Simulation summary

* Ni4Pt3 [I4/mmm]: r²SCAN rigidity modulus 94.7 GPa, Young modulus 250 GPa, transverse contraction ratio 0.32, crystallographic density D_x 15.3 g cm⁻³, bulk modulus of elasticity 232 GPa, A^U 0.83
* HgZnSeS [R3m], holes: r2SCAN + spin-orbit coupling (remark: The undoped crystal's own electrons and holes change the coefficient by 10 μV/K or more up to 10¹⁸ per cm³ at 600 K and up to 10¹⁹ at 900 K, and the second set's often at heavier doping and lower temperature too. Those values hang on the gap, and on giving electrons and holes the same relaxation time. r2SCAN usually makes a gap too narrow. HSE06 gives these bands a gap of 1.18 eV) Seebeck coefficient α for a doping density of 1e+18/cm³ at 900 K 33 μV/K, Seebeck coefficient α for a doping density of 1e+19/cm³ at 900 K 482 μV/K, Seebeck coefficient α for a doping density of 1e+20/cm³ at 900 K 311 μV/K, Seebeck coefficient α for a doping density of 1e+21/cm³ at 900 K 142 μV/K
* (101)-oriented Zn2InGa2 surface [No. 139], top layer In, then Ga and, on the other side, top layer Ga, then Zn: r²SCAN surface energy γ̄ (mean of top and bottom surfaces) 0.70 J/m^2, half the trace of the mean surface stress tensor (tensile positive) 0.6 N/m
* B-divanadium pentoxide, molybdenum dopant on a vanadium site, 1 of 12 replaced: HSE calculated widest gap in the density of states around E_F 1.575 eV, calculated HOMO-LUMO gap 1.033 eV, net spin magnetization integrated over the cell 1 Bohr magnetons, largest local magnetic moment (spin contribution) 0.654 Bohr magnetons [expt.: undoped V2O5 (Pmmn): band gap = 2.23 eV]
* CaScMg2Pd4 [No. 166]: r²SCAN D(E_F) 0.43 per eV per atom
* HfNb5 [No. 65]: r²SCAN elastic modulus c44 24.0 GPa, elastic modulus c55 31.6 GPa, elastic modulus c66 49.9 GPa
* Ba3PbTe4 [No. 47]: HSE calculated E_g 2.18 eV
* Y2NiGa3 [No. 8]: r²SCAN elastic modulus c44 64.8 GPa, elastic modulus c55 48.6 GPa, elastic modulus c66 67.3 GPa, elastic modulus c15 -2.2 GPa, elastic modulus c25 16.8 GPa, elastic modulus c35 4.7 GPa